Calculated properties

CoPt2Zn [Pmmm]
functional: r2SCAN meta-GGA
average volume per atom: 13.9 A^3/atom

NiRhSn2 [Pnnm]
functional: r2SCAN meta-GGA
bare conduction-electron plasma energy Ep: 5.87 eV
lowest unscreened intraband plasma energy over electric-field directions: 4.23 eV
lowest plasmon energy: 15.15 eV
plasmonic figure of merit −ε′/ε″ at 633 nm: 0.56
solar absorptivity of the opaque material: 37 %
VLT (10 nm film): 38 %

Cs2Cd2SnTe4 [C2/m], -3% uniaxial strain along [100], other dimensions held
functional: DFT (PBEsol)
static εr: 20.3

Ba2MgC6O6N6 [R-3], Li on Mg's site
functional: r²SCAN with HSE06 band edges
remark: further charges may be stable
zero-phonon energy for electron capture at a centre of charge 0: 4.79 eV
relaxation energy for electron capture in charge state 0: 1.06 eV
average phonon energy for electron capture in charge state 0: 118 meV
classical electron capture barrier ΔEb (initial charge 0): 3.29 eV
emission peak energy for radiative electron capture in charge state 0: 3.73 eV
emission linewidth at 300 K for electron capture by the 0 charge state: 0.84 eV

Ga5As3Se3 [Pmm2], antisite selenium on the gallium sublattice (SeGa), site 2h at 0.5 0.17 0.5, in the growth that favours it most
functional: r²SCAN+rVV10 with HSE06 band edges
formation energy E_f of the defect with charge +1 for a Fermi level at the top of the valence band: 2.36 eV
formation energy E_f of the defect with charge 0 for a Fermi level at the top of the valence band: 2.82 eV
formation energy E_f of the defect with charge -1 for a Fermi level at the top of the valence band: 3.38 eV
formation energy E_f of the defect with charge -2 for a Fermi level at the top of the valence band: 5.02 eV
formation energy E_f of the defect with charge -3 for a Fermi level at the top of the valence band: 6.59 eV

Ba3Mn2IrO9 [R-3m], (10-11) surface, ending in Ba over O, from the bulk band edges
functional: HSE06 hybrid DFT
VBM depth below vacuum: 4.46 eV

Hf4InSnC2 [P-6m2]
functional: r2SCAN meta-GGA
total magnetic moment per atom: 0.00 μ_B/atom

LiSrNp2O8 [C2/m]
functional: r2SCAN meta-GGA
magnetization: 0.066 T
spin polarization of the density of states at the Fermi level: 100 %

Ti3AuAl2 [P4/mmm]
functional: r2SCAN meta-GGA
DOS at the Fermi level: 0.60 per eV per atom

TaSeO5 [P1]
functional: r2SCAN meta-GGA
elastic constant C24: -20.1 GPa
elastic constant C25: -7.2 GPa
elastic constant C26: 17.7 GPa
elastic constant C34: 25.6 GPa
elastic constant C35: 10.5 GPa
elastic constant C36: 4.6 GPa

C2H3N5O2 [P2_12_12_1]
functional: r²SCAN+rVV10 shifted to the HSE06 gap
refractive index along the a axis at 589 nm: 1.57
RI at 589 nm (along b): 1.84
refractive index n in the crystallographic c direction at λ = 589 nm: 2.02

K2SiP2 [Ibam]
functional: r²SCAN+rVV10 shifted to the HSE06 gap
refractive index along the a axis at 589 nm: 2.35
RI at 589 nm (along b): 2.42
refractive index n in the crystallographic c direction at λ = 589 nm: 2.76

BaS3O9 [P21]
functional: r2SCAN meta-GGA
remark: signs depend on the cell's orientation
r63: 0.49 pm/V
r52: -0.47 pm/V

ordered Sc0.125Al0.875N [Cm]
functional: r2SCAN meta-GGA
remark: signs depend on the cell's orientation
r11: 1.42 pm/V
r23: -0.97 pm/V
r42: -0.97 pm/V
r33: 0.95 pm/V
r21: -0.12 pm/V
r31: -0.09 pm/V

TiTa2Mo(011) slab [Immm]
functional: r2SCAN meta-GGA
surface energy per unit area: 2.54 J m⁻²

MoCo8 [I4/mmm]
functional: r²SCAN+SOC
magnetocrystalline anisotropy constant: -0.34 MJ/m³
E_MCA: -0.027 meV per magnetic atom
spin magnetization: 1.50 T

ZnSn(BO3)2 [R-3]
functional: r2SCAN meta-GGA
average phonon frequency of the Zn atoms: 164 cm-1
average phonon frequency of the Sn atoms: 208 cm-1
average phonon frequency of the B atoms: 904 cm-1
average phonon frequency of the O atoms: 530 cm-1

Ag2CdSnSSe3 [Amm2]
functional: r2SCAN meta-GGA
electronic density of states near the Fermi level (within about 0.4 eV): 0.272 states/eV per atom

CoNi15Ge4 [P4/mmm]
functional: r2SCAN meta-GGA
DOS at the Fermi level: 0.54 per eV per atom

RbBa2TeO6 [P21/c]
functional: r2SCAN meta-GGA
principal EFG component Vzz at the Rb site: -4.29 ×10²¹ V/m²
asymmetry parameter of the electric field gradient at Rb: 0.56
modulus of the rubidium nuclear quadrupole coupling e²Qq/h: 13.8 MHz
Rb NQR frequency ν_NQR (highest line): 7.28 MHz
principal EFG component Vzz at the Ba site: -7.26 ×10²¹ V/m²
asymmetry parameter of the electric field gradient at Ba: 0.46

MgCd6SeTe6 [R3m], zinc substituting for cadmium (ZnCd) (site 4 of 6), 16.7% Zn
functional: PBE0
computed widest DOS gap near the Fermi level EF: 2.229 eV
computed gap between the highest occupied and lowest unoccupied levels: 2.229 eV

K4Mo2O6S2·3H2O [C2/c]
functional: r2SCAN meta-GGA
total magnetic moment per atom: 0.00 μ_B/atom

ScAgZnIn [F-43m]
functional: r2SCAN meta-GGA
perceptual lightness L*: 80
color coordinate a*: 6
colour coordinate b*: 5
metric chroma C*ab: 8

Cu3AgAu4 [Pmma]
functional: r2SCAN meta-GGA
C_abs/V of a small sphere in water (400–700 nm): 28 μm²/μm³
C_abs/V of a small sphere in water (700–1350 nm): 1.8 μm²/μm³

LiAlW2O8 [P-3m1]
functional: MACE-MPA-0 (machine-learned potential)
average volume per atom: 14.0 A^3/atom

Cm(OH)2F [P2_1/m]
functional: r2SCAN meta-GGA
E(VB) − E(VB−1) in the spin channel of the valence-band maximum: 0.04 eV

Li4Er3TmS8 [R-3m]
functional: r²SCAN shifted to the HSE06 gap
n(0): 2.32
clamped-ion dielectric permittivity ε(∞): 5.38
refractive index at 589 nm: 2.43
zero-frequency electronic birefringence Δn(0): 0.095
birefringence at a wavelength of 589 nm: 0.117
Abbe number: 16

Ti4VIr5 [Pmmm]
functional: r2SCAN meta-GGA
smallest vanadium–vanadium separation d_min: 2.54 Å
minimum Ti–Ir interatomic distance: 2.62 Å
minimum V–Ir interatomic distance: 2.65 Å

Sc3HO2S2 [P3m1]
functional: r²SCAN+rVV10
average volume per atom: 13.1 A^3/atom

Pm-3m ScAl3(110)/P6_3/mmc MnSb(10-10) interface
functional: r²SCAN+rVV10
work per unit area to separate the interface into two free surfaces: 1.81 J m⁻²
shortest nearest-neighbor distance across the interface: 2.81 Å
work function of ScAl3 minus that of MnSb: -1.03 eV

titanium disilicide [P3_212], tin substituting for silicon (SnSi), 1 in 18
functional: HSE06 hybrid DFT
electronic density of states near the Fermi level (within about 0.4 eV): 0.316 states/eV per atom

I-42d CuBS2(101)/Ia-3 Sc2O3(100) interface
functional: r²SCAN+rVV10
work per unit area to separate the interface into two free surfaces: 1.40 J m⁻²
shortest nearest-neighbor distance across the interface: 1.86 Å
interface dipole potential step ΔV: 1.38 eV